With DFT-r2SCAN, we obtain for SnP3O9 (P312) a bulk modulus of 31.5 GPa.
With DFT-r2SCAN, we obtain for CuAl3P2Se2 (P-4m2) (T = 600 K) a third- to second-order force ratio F3/F2 in percent at classical thermal displacements of 25, a four-phonon share of heat-carrying phonon scattering in per cent of 25 and a coherence contribution to lattice thermal conductivity in percent of 4.